Simulation summary

Task: estimate the hybrid DFT (HSE06) result for Rb$_4$OBr$_2$ (space group #139).
Answer: unit cell volume 521.2 Å³ and number of formula units Z 2

Task: estimate the PET-OMat-S (machine-learned potential) result for TlInSn$_2$Bi$_2$ (space group #6).
Answer: volume of the unit cell 181.6 Å³ and number of formula units Z 1

Task: estimate the r2SCAN+U result for Yb$_2$CoFeO$_6$ (space group #12).
Answer: volume of the unit cell (Z = 2) 212.4 Å³

Q: What does PET-OMat (a learned potential that was trained on PBE), at its own relaxed structure and not DFT's give for alpha-VIr (space group #65)?
A: The unit cell volume (Z = 4) is 110.7 Å³ and the volume per atom is 13.84 Å³.

Q: What does hybrid DFT (HSE06) give for NaCaBiO4 (space group Imma)?
A: The unit cell volume (28 atoms) is 435.4 Å³.

Q: What does DFT (r2SCAN) give for ScZr$_5$N$_4$ (space group #12)?
A: The conventional cell volume is 289.8 Å³ and the number of formula units Z is 2.

Q: What does r2SCAN+rVV10 give for Pb$_2$CdO$_2$Cl$_2$ (space group #12)?
A: The volume of the conventional unit cell is 300.6 Å³ and the number of formula units Z is 2.

Q: What does LAK give for CoPtPd$_2$Si$_4$ (space group #6)?
A: The cell volume V is 115.1 Å³ and the number of atoms in the cell is 8.

Task: estimate the hybrid DFT (HSE06) result for Sr$_9$Sn$_3$N$_2$ (space group #164).
Answer: unit cell volume (14 atoms) 439.2 Å³ and volume per atom 31.37 Å³

Task: estimate the DFT (r2SCAN) result for MoNiCu (space group #107).
Answer: cell volume (Z = 2) 74.73 Å³ and volume per atom 12.46 Å³

Q: What does r2SCAN+rVV10 give for BaGaSi (space group #194)?
A: The cell volume (Z = 2) is 158.1 Å³.

Q: What does r2SCAN+U give for Ba$_8$HfTi$_7$O$_{24}$ (space group #107)?
A: The volume of the unit cell is 1050 Å³ and the number of formula units Z is 2.

Q: What does BEEF-vdW give for Ca$_3$AlGa$_2$Si$_2$TaO$_{14}$ (space group #5)?
A: The unit cell volume (46 atoms) is 585.7 Å³.

Q: What does DFT (r2SCAN) give for ZrGe$_2$N$_4$ (space group #6)?
A: The conventional cell volume is 791.9 Å³ and the number of atoms in the cell is 63.

Task: estimate the DFT (r2SCAN) result for zircon (ZrSiO$_4$).
Answer: unit-cell volume (24 atoms) 263.0 Å³

Task: estimate the DFT (r2SCAN) result for EuRhSi (space group #129).
Answer: cell volume V (6 atoms) 122.2 Å³